At the DFT-r2SCAN level, CoPdSb2 in No. 164 shows an elastic shear modulus of 51.8 GPa, a tensile modulus of 135 GPa, a transverse contraction ratio of 0.31, a ρ of 9.16 g cm⁻³, a K of 117 GPa and a Ranganathan–Ostoja-Starzewski anisotropy index of 0.25.
According to r2SCAN+rVV10, AuIr2Te4 in No. 227 has an elastic shear modulus of 27.3 GPa, a tensile modulus of 75.1 GPa, a transverse contraction ratio of 0.37, a ρ of 10.3 g cm⁻³, a K of 99.1 GPa and a Ranganathan–Ostoja-Starzewski anisotropy index of 0.01.
According to r2SCAN+rVV10, In2Te2Se in No. 9 has an elastic shear modulus of 13 GPa and a tensile modulus of 32 GPa.
According to DFT-r2SCAN, La2Au4Ga3Al in P-4m2 has an elastic shear modulus of 36.5 GPa, a tensile modulus of 97.9 GPa, a transverse contraction ratio of 0.34, a ρ of 10.4 g cm⁻³, a K of 103 GPa and a Ranganathan–Ostoja-Starzewski anisotropy index of 0.58.
According to DFT-r2SCAN, La2ScPt4Zn3 in No. 115 has an elastic shear modulus of 27.7 GPa, a tensile modulus of 76.9 GPa, a transverse contraction ratio of 0.39, a ρ of 10.8 g cm⁻³, a K of 112 GPa and a Ranganathan–Ostoja-Starzewski anisotropy index of 0.22.
At the DFT-r2SCAN level, HgZn2Se3 in No. 9 shows an elastic shear modulus of 23 GPa and a tensile modulus of 62 GPa.
At the DFT-r2SCAN level, Ca2Au3Si in No. 25 shows an elastic shear modulus of 29.5 GPa, a tensile modulus of 77.5 GPa, a transverse contraction ratio of 0.31, a ρ of 8.90 g cm⁻³, a K of 59.4 GPa and a Ranganathan–Ostoja-Starzewski anisotropy index of 0.80.
According to r2SCAN+U, Ni3TeO8 in No. 3 has an elastic shear modulus of 83.0 GPa, a tensile modulus of 215 GPa, a transverse contraction ratio of 0.30, a ρ of 6.06 g cm⁻³, a K of 173 GPa and a Ranganathan–Ostoja-Starzewski anisotropy index of 0.25.
According to r2SCAN+rVV10, La3ScO in No. 221 has an elastic shear modulus of 32 GPa and a tensile modulus of 82 GPa.
At the DFT-PBEsol level, ThGe in Fm-3m shows an elastic shear modulus of 45 GPa and a tensile modulus of 116 GPa.
According to DFT-r2SCAN, bøgvadite (Na2Ba2SrAl4F20) has an elastic shear modulus of 30.0 GPa, a tensile modulus of 78.3 GPa, a transverse contraction ratio of 0.31, a ρ of 3.99 g cm⁻³, a K of 67.2 GPa and a Ranganathan–Ostoja-Starzewski anisotropy index of 0.30. Measurements on Na2Ba2SrAl4F20 (bøgvadite) find a density of 3.85 g/cm³ (single crystal, specific gravity).
At the DFT-r2SCAN level, Zr6FeGe2 in No. 189 shows an elastic shear modulus of 53.9 GPa, a tensile modulus of 139 GPa, a transverse contraction ratio of 0.29, a ρ of 6.93 g cm⁻³, a K of 108 GPa and a Ranganathan–Ostoja-Starzewski anisotropy index of 1.1.
According to DFT-r2SCAN, Sc6GeC2S3 in No. 12 has an elastic shear modulus of 76.1 GPa, a tensile modulus of 185 GPa, a transverse contraction ratio of 0.22, a ρ of 3.83 g cm⁻³, a K of 109 GPa and a Ranganathan–Ostoja-Starzewski anisotropy index of 0.13.
According to DFT-r2SCAN, Sc3CuO in No. 63 has an elastic shear modulus of 54.5 GPa, a tensile modulus of 140 GPa, a transverse contraction ratio of 0.28, a ρ of 4.44 g cm⁻³, a K of 107 GPa and a Ranganathan–Ostoja-Starzewski anisotropy index of 0.13.
According to DFT-r2SCAN, Ta3Mo2Rh in No. 123 has an elastic shear modulus of 76.0 GPa, a tensile modulus of 207 GPa, a transverse contraction ratio of 0.36, a ρ of 14.1 g cm⁻³, a K of 244 GPa and a Ranganathan–Ostoja-Starzewski anisotropy index of 0.72.
At the r2SCAN+rVV10 level, Sc3ZnO in No. 221 shows an elastic shear modulus of 85 GPa and a tensile modulus of 204 GPa.
According to r2SCAN+U+rVV10, MnSeO4·5H2O in No. 2 has an elastic shear modulus of 15.1 GPa, a tensile modulus of 39.6 GPa, a transverse contraction ratio of 0.31, a ρ of 2.49 g cm⁻³, a K of 34.0 GPa and a Ranganathan–Ostoja-Starzewski anisotropy index of 0.51.
According to DFT-r2SCAN, K2HI2O6Cl in No. 29 has an elastic shear modulus of 15.3 GPa, a tensile modulus of 38.3 GPa, a transverse contraction ratio of 0.25, a ρ of 3.64 g cm⁻³, a K of 24.9 GPa and a Ranganathan–Ostoja-Starzewski anisotropy index of 0.39.
According to DFT-r2SCAN, LiYPtSn in No. 216 has an elastic shear modulus of 55.1 GPa, a tensile modulus of 140 GPa, a transverse contraction ratio of 0.27, a ρ of 9.03 g cm⁻³, a K of 102 GPa and a Ranganathan–Ostoja-Starzewski anisotropy index of 0.52.
At the DFT-r2SCAN level, Au2Sb in No. 12 shows an elastic shear modulus of 18.5 GPa, a tensile modulus of 52.1 GPa, a transverse contraction ratio of 0.41, a ρ of 13 g cm⁻³, a K of 93.4 GPa and a Ranganathan–Ostoja-Starzewski anisotropy index of 3.6.
According to r2SCAN+D4, TaGaSi in No. 63 has an elastic shear modulus of 116 GPa and a tensile modulus of 284 GPa.
According to r2SCAN+U, Y4Cu2O7 in No. 12 has an elastic shear modulus of 35 GPa and a tensile modulus of 95 GPa.
At the DFT-r2SCAN level, Hf3Cu in P4/mmm shows an elastic shear modulus of 54.0 GPa, a tensile modulus of 141 GPa, a transverse contraction ratio of 0.30, a ρ of 12.8 g cm⁻³, a K of 119 GPa and a Ranganathan–Ostoja-Starzewski anisotropy index of 0.26.
At the r2SCAN+rVV10 level, La5Sb4S in No. 71 shows an elastic shear modulus of 35.2 GPa, a tensile modulus of 88.5 GPa, a transverse contraction ratio of 0.26, a ρ of 6.12 g cm⁻³, a K of 61.1 GPa and a Ranganathan–Ostoja-Starzewski anisotropy index of 1.5.
At the DFT-r2SCAN level, MoNi5Zn4 in No. 123 shows an elastic shear modulus of 83.9 GPa, a tensile modulus of 219 GPa, a transverse contraction ratio of 0.30, a ρ of 9.14 g cm⁻³, a K of 185 GPa and a Ranganathan–Ostoja-Starzewski anisotropy index of 1.2.
According to r2SCAN+rVV10, Cu2SiTe2Se in No. 44 has an elastic shear modulus of 28 GPa and a tensile modulus of 73 GPa.
At the DFT-r2SCAN level, SrIn(BO3)2 in R-3 shows an elastic shear modulus of 38.2 GPa, a tensile modulus of 102 GPa, a transverse contraction ratio of 0.33, a ρ of 4.24 g cm⁻³, a K of 95.5 GPa and a Ranganathan–Ostoja-Starzewski anisotropy index of 1.6.
According to r2SCAN+rVV10, C8H8O4W in No. 41 has an elastic shear modulus of 4.6 GPa, a tensile modulus of 12.1 GPa, a transverse contraction ratio of 0.30, a ρ of 2.50 g cm⁻³, a K of 10.0 GPa and a Ranganathan–Ostoja-Starzewski anisotropy index of 2.2.
At the DFT-r2SCAN level, SrCaFe2O5 in No. 19 shows an elastic shear modulus of 58 GPa and a tensile modulus of 152 GPa.
According to DFT-r2SCAN, Ba9Nb10O30 in No. 2 has an elastic shear modulus of 104 GPa, a tensile modulus of 263 GPa, a transverse contraction ratio of 0.27, a ρ of 6.46 g cm⁻³, a K of 188 GPa and a Ranganathan–Ostoja-Starzewski anisotropy index of 0.13.
At the r2SCAN+U level, Cu4BeO5 in No. 119 shows an elastic shear modulus of 37 GPa and a tensile modulus of 105 GPa.
According to DFT-r2SCAN, Tm3Ir in No. 62 has an elastic shear modulus of 27.2 GPa, a tensile modulus of 72.4 GPa, a transverse contraction ratio of 0.33, a ρ of 11.5 g cm⁻³, a K of 71.2 GPa and a Ranganathan–Ostoja-Starzewski anisotropy index of 0.58.